First-principles data

[rev-vdW-DF2] ordered AlTe0.5Se0.5 [P3m1, trigonal]: formation energy from the elements = -0.5 eV/atom
[r²SCAN] BaPt3As [Cmcm]: average imaginary part of the interband relative permittivity (800–2500 nm) = 27
[r²SCAN shifted to the HSE06 gap] barium scandium vanadium oxide Ba2ScV3O11 [P21/c, monoclinic]: refractive index for 589 nm light polarised parallel to the b-axis = 2.00, refractive index nc at 589 nm = 2.01, index of refraction for 589 nm light polarized perpendicular to the bc-plane = 2.05
[r²SCAN] calcium ruthenium silicide CaRuSi3 [I4mm, tetragonal]: free-carrier plasma frequency = 4.52 eV, √⟨v_F²⟩ = 5.93 ×10⁵ m/s, ρ0λ product = 14.9 ×10⁻¹⁶ Ω m², plasma frequency along the direction where it is lowest = 3.96 eV, largest principal plasma frequency = 4.77 eV, product of resistivity and electron mean free path along the most favourable axis = 13.4 ×10⁻¹⁶ Ω m²
[r²SCAN] LiTlTeS3 [Cmcm]: reflectivity at 450 nm = 46 %, reflectivity at 550 nm = 43 %, reflectivity at 633 nm = 39 %, reflectivity at 650 nm = 38 %
[r²SCAN+U] strontium zirconium tungsten oxide Sr2ZrWO6 [P-1, triclinic]: Zr quadrupolar coupling magnitude = 10.3 MHz, highest ν_NQR(Zr) = 3.09 MHz, electric field gradient Vzz at W = -17.3 ×10²¹ V/m², tungsten electric field gradient (EFG) asymmetry parameter = 0.08
[r²SCAN] AuCu2Al intermetallic [P4/mmm, tetragonal], in the PdCu2Al lattice: density of electronic states g(E) within roughly 0.2 eV on either side of the Fermi level = 0.274 states/eV per atom, Fermi-surface average of vF = 11.00 10⁵ m/s, G_VRH = 51.19 GPa, isotropic Young's modulus in the Voigt–Reuss–Hill (VRH) scheme = 141.5 GPa, C11 = 240.0 GPa, C12 = 220.7 GPa
[r²SCAN+rVV10] Fm-3m TiC(100) on Pm-3m LuPd(100): work of separation W_sep = 2.71 J/m2, shortest nearest-neighbour distance across the interface = 2.41 Å, contact potential difference Φ(TiC) − Φ(LuPd) = 0.93 eV
[r²SCAN+rVV10] cesium scandium indium bromide Cs2ScInBr6 [R-3, rhombohedral]: bulk elastic modulus = 19 GPa
[r²SCAN+rVV10] two-layer Nb3SBr7 slab: ideal work of separation = 0.255 J/m2, interlayer shear stiffness = 13.8 GPa/nm, interlayer gap between outermost atomic planes = 2.940 Å
[r²SCAN] NbMnFeGa intermetallic [F-43m, cubic]: G-modulus = 54.4 GPa, tensile modulus = 145 GPa, lateral contraction ratio ν = 0.33, ρ_calc = 7.91 g/cm^3, bulk modulus under hydrostatic loading = 145 GPa, universal anisotropy index A^U = 4.1
[r²SCAN+rVV10 shifted to the HSE06 gap] Rb3Tm2SbTe6 [C2/m]: index of refraction at 589 nm for light polarized perpendicular to the ab-plane = 2.88, refractive index for 589 nm light polarised parallel to the b-axis = 3.41, index of refraction for a-polarized light (589 nm) = 3.41
[r²SCAN+U] MnTaNbO6 [P21212]: electric field gradient Vzz at Ta = 14.9 ×10²¹ V/m², tantalum electric field gradient (EFG) asymmetry parameter = 0.38, Ta quadrupolar coupling magnitude = 1140 MHz, highest ν_NQR(Ta) = 241 MHz, electric field gradient Vzz at Nb = 6.61 ×10²¹ V/m², niobium electric field gradient (EFG) asymmetry parameter = 0.35
[r²SCAN] Cr2NiPd9 intermetallic [P4/mmm, tetragonal]: theoretical band gap Eg = 0.0 eV
[HSE06] (100)-oriented Na2CdSiSe4 surface [I-42m, tetragonal], 11.2 Å thin film: mean NN distance = 2.538 Å, height difference between the highest and lowest nuclei in the film = 10.37 Å, shortest interatomic distance d_min = 2.292 Å
[r²SCAN+rVV10 shifted to the HSE06 gap] Cs6Au2HCl3 [C2/m]: index of refraction at 589 nm for light polarized perpendicular to the ab-plane = 1.82, index of refraction for a-polarized light (589 nm) = 1.83, refractive index for 589 nm light polarised parallel to the b-axis = 1.83